crystal & space group & theory & result \\
\hline
GaAl$_3$InSb$_5$ & Cm, no. 8 & r2SCAN & unit-cell volume 608.9 Å³; number of formula units Z 2; volume per atom 30.45 Å³ \\
In$_5$AlP$_2$As$_3$Sb & P1, no. 1 & PBE & unit-cell volume (12 atoms) 341.0 Å³ \\
D022 vanadium trialuminide & - & PBEsol & unit-cell volume (8 atoms) 115.4 Å³ \\
alpha-tungsten trioxide & P4/ncc, no. 130 & r2SCAN & unit-cell volume (Z = 4) 216.6 Å³ \\
SnPtO & Pca2$_1$, no. 29 & PBEsol & unit-cell volume (12 atoms) 190.5 Å³; volume per atom 15.87 Å³ \\
Ni$_8$Mg$_2$NpY & R3m, no. 160 & r2SCAN & unit-cell volume (hexagonal axes) 503.6 Å³; number of atoms in the cell 36 \\
Rh$_2$Mo & P2$_1$/m, no. 11 & SevenNet-0 (machine-learned potential) & unit-cell volume (6 atoms) 87.76 Å³ \\
thorium ditelluride & P-62m, no. 189 & r2SCAN+rVV10 & unit-cell volume (Z = 3) 281.5 Å³ \\
MgBa$_4$ & Cmme, no. 67 & r2SCAN & unit-cell volume (20 atoms) 1136 Å³ \\
2H-TaS2 & P63/mmc & vdW-DF3-opt2 & unit-cell volume 113.6 Å³; number of formula units Z 2 \\
Mo$_2$Bi$_2$O$_9$ & P2$_1$/c, no. 14 & vdW-DF3-opt2 & unit-cell volume (Z = 8) 1538 Å³; volume per atom 14.79 Å³ \\
Al$_4$OsRu$_3$ & Im-3m, no. 229 & LAK & unit-cell volume (16 atoms) 218.2 Å³ \\
Be$_2$SrP$_2$ & I4/mmm, no. 139 & PBE & unit-cell volume 168.4 Å³; number of atoms in the cell 10 \\
NdRbO$_2$ & R-3m, no. 166 & MACE-MPA-0 (machine-learned potential) & unit-cell volume (hexagonal axes, Z = 3) 233.4 Å³ \\
copper metavanadate & P-1, no. 2 & PBE & unit-cell volume 122.6 Å³; number of atoms in the cell 9 \\
AlBAs$_2$ & P-4m2, no. 115 & r2SCAN & unit-cell volume (Z = 1) 72.63 Å³ \\
NZP-type BaTi$_4$P$_6$O$_{24}$ & - & r2SCAN & unit-cell volume (hexagonal axes) 1387 Å³; number of atoms in the cell 105; volume per atom 13.21 Å³ \\
Al$_4$NbZr & F-43m, no. 216 & WC & unit-cell volume 395.3 Å³; number of atoms in the cell 24 \\
PtPd$_2$Zr$_3$ & P2$_1$/m, no. 11 & r2SCAN & unit-cell volume (12 atoms) 228.5 Å³; volume per atom 19.04 Å³ \\
scandium(III) selenide & Fddd, no. 70 & r2SCAN & unit-cell volume (80 atoms) 1941 Å³ \\
Cu$_5$Pt & P2/m, no. 10 & EAM (force field) & unit-cell volume 70.67 Å³; number of formula units Z 1; volume per atom 11.78 Å³ \\
Heusler SnTiCo$_2$ & - & PET-OMat (a learned potential that was trained on PBE), at its own relaxed structure and not DFT's & unit-cell volume (16 atoms) 225.1 Å³ \\
skippenite (Bi$_2$TeSe$_2$) & R-3m, no. 166 & r2SCAN+rVV10 & unit-cell volume (hexagonal axes, 15 atoms) 464.1 Å³; volume per atom 30.94 Å³ \\
LaAgO$_2$ & I4$_1$/amd, no. 141 & SevenNet-0 (machine-learned potential) & unit-cell volume 269.9 Å³; number of atoms in the cell 16 \\